First-principles data

Compound & Method & A-band excitation energy of Bi(III) [eV] \\
\hline
double perovskite InO₆Sr₂Ta & r2SCAN with spin-orbit coupling, ΔSCF scaled to measurement & 4.25 \\